Calculated properties

- RhAlO₃ in C2/m, #12: r2SCAN, quasi-harmonic to first order mean linear thermal expansion at 300 K by r2SCAN 3.2 10⁻⁶/K, mean linear thermal expansion from 300 to 1000 K by r2SCAN 4.7 10⁻⁶/K, mean Grüneisen parameter at 300 K by r2SCAN 0.70, thermal pressure coefficient at 300 K by r2SCAN 1.87 MPa/K